DFT results

AgGaSe$_4$Zn$_2$ (Pm, #6), mobile holes (h⁺); HSE06+SOC; 900 K Seebeck coefficient when doped to 1e+18 carriers per cubic centimeter -73 uV/K; 900 K Seebeck coefficient when doped to 1e+19 carriers per cubic centimeter 386 uV/K; 900 K Seebeck coefficient when doped to 1e+20 carriers per cubic centimeter 242 uV/K; 900 K Seebeck coefficient when doped to 1e+21 carriers per cubic centimeter 93 uV/K
LaCo3Pd2 (Cmmm); r2SCAN+SOC; average DOS within approximately ±0.2 eV of the Fermi level 0.854 states/eV per atom; largest on-site spin moment 1.836 Bohr magnetons; maximum absolute local orbital moment 0.085 Bohr magnetons
CNTa$_2$(11$\bar{2}$0) surface (P$\bar{6}$m2, #187), 5.9 Å thick film; PET-OMAD-S (machine-learned potential); γ$_{surf}$ 2.87 J m⁻²
Ca$_3$OZn (I4/mcm, #140); r²SCAN; D$_{calc}$ 3.03 g/cc; energy relative to competing phases 53 meV atom⁻¹; cohesive energy per atom 3.45 eV/atom; total DOS at the Fermi energy 0.54 per eV per atom
AgBa$_5$In$_4$ (P4/mmm, #123); r²SCAN; volume-normalized absorption cross section of a small nanosphere in water (400–700 nm) 33 μm²/μm³; volume-normalized absorption cross section of a small nanosphere in water (700–1350 nm) 7.3 μm²/μm³
BaGaLaO$_4$ (P2$_1$2$_1$2$_1$, #19); DD-RSH-CAM with spin-orbit coupling; calculated band gap E$_g$ 6.86 eV
Ba$_2$ClP$_7$ (P2$_1$/m, #11); r2SCAN+rVV10; bulk modulus B$_0$ 34 GPa
Mg2InNpO6 (R3); r²SCAN; J$_s$ 0.19 T
B$_4$V$_3$ (Immm, #71); r²SCAN; λ⟨ω²⟩ (r2SCAN, with any SOC correction) 724 meV²; Allen-Dynes logarithmic average frequency ω$_{ln}$ (r2SCAN, any SOC correction included) 43.1 meV
Ba$_2$BiInO$_6$(111) surface (Fm$\bar{3}$m, #225), terminated by half a plane of Bi over BaO$_3$; r²SCAN; workfunction 4.68 eV
parakeldyshite (Na$_2$O$_7$Si$_2$Zr); r²SCAN; conduction-band density-of-states effective mass 0.75 m_0; N$_c$ at room temperature 1.6e+19 cm^-3; splitting between the lowest and second-lowest conduction bands 0.18 eV; effective mass of holes 3.7 m_0; hole density-of-states effective mass 4.4 m_0; effective density of states for holes at room temperature 2.3e+20 cm^-3
CoPt$_3$Rh$_{12}$ (P4/mmm, #123); r²SCAN; magnetic moment per atom 0.00 Bohr magnetons per atom
CoTa$_2$V$_3$ (R$\bar{3}$m, #166); r2SCAN+SOC; magnetocrystalline anisotropy constant 2.31 MJ/m³; magnetic anisotropy energy (MAE) 1.2 meV per magnetic atom; anisotropy field B$_a$ 27 T; magnetic hardness parameter κ 8.06; theoretical limit of the magnetic energy product (BH)_max 9 kJ/m³; spin magnetization μ₀M 0.21 T
AuPt$_2$Sr$_5$ (I4/mcm, #140); r²SCAN; E$_{form}$ -0.74 eV/atom
AgIr$_3$Rh$_2$Sb$_4$Se$_6$Te$_2$ (P$\bar{1}$, #2); Meep, on r2SCAN+rVV10; wire-grid ER (365 nm) 41.7 dB; transmittance of the wire-grid polarizer at 365 nm 62 %
Ag (110)/ML ZrS$_2$ junction; r2SCAN+rVV10; unrelaxed separation energy per unit area 0.934 J m⁻²; interlayer distance 2.28 Å; contact work function 4.15 eV; VL shift on addition of the two-dimensional layer 1.08 eV
AuInLa$_4$ (P2$_1$/m, #11); r²SCAN; calculated SOC-corrected band gap 0.00 eV
AuBa$_3$Ir (P2$_1$/m, #11); optB86b-vdW; E$_{form}$ -0.41 eV/atom
HfNp$_3$O$_{12}$Rb$_2$ (R$\bar{3}$m, #166); r²SCAN; distance to the convex hull 36 meV atom⁻¹; cohesive energy per atom 6.07 eV/atom; D$_{calc}$ 6.41 g/cc; DFT+SOC formation energy -3.065 eV/atom
Ag2HgSnTe2Se2 (C2); r2SCAN+rVV10; shear modulus μ 12 GPa; elastic modulus 33 GPa
Ir$_4$LaY (F$\bar{4}$3m, #216); r²SCAN; interband imaginary permittivity ε″ at 0.5 eV 91; interband imaginary permittivity ε″ at 0.75 eV 74; interband imaginary permittivity ε″ at 1 eV 59; interband imaginary permittivity ε″ at 1.25 eV 58; interband imaginary permittivity ε″ at 1.5 eV 49; interband imaginary permittivity ε″ at 2 eV 32
FNSSrZr (Pmmn, #59); r²SCAN; magnetic moment per atom 0.00 Bohr magnetons per atom
Pd5Ag3Au4 (Pmm2); the bands' velocities (r2SCAN, with PBEsol's spin-orbit correction); intraband plasma energy at the r2SCAN level 4.28 eV
Al$_2$CuGd$_3$Mg$_3$ (P$\bar{6}$2m, #189); r²SCAN; electric field gradient V$_{zz}$ at Gd -10.2 ×10²¹ V/m²; gadolinium electric field gradient (EFG) asymmetry parameter 0.84; absolute value of eQV_zz/h at the gadolinium nucleus 312 MHz; maximum gadolinium nuclear quadrupole resonance (NQR) frequency 173 MHz; electric field gradient V$_{zz}$ at Mg -0.11 ×10²¹ V/m²; magnesium electric field gradient (EFG) asymmetry parameter 0.88